Computed values

compound  symmetry  system  functional  remark  photon energy at α = 1 × 10⁴ cm⁻¹ [eV]
calcium tin oxide (Ca6SnO8)  Fm-3m, no. 225  -  r2SCAN with independent particles and HSE06's gap, where absorption reaches 1 per μm  by direct transitions alone, 0.04 eV above the indirect gap  4.96
1:2 ordered perovskite barium magnesium tantalate  -  gap: HSE06, wavelength: 589, thickness: 500  r2SCAN with independent particles and HSE06's gap, where absorption reaches 1 per μm  by direct transitions alone, 0.34 eV above the indirect gap  5.25